First-principles data

According to SOGGA11-X, K2Be2PAs [No. 187] has a calculated electronic band gap of 3.22 eV.